Rb4HgF7 [C2/m] / HSE06 / theoretical band gap: 1.76 eV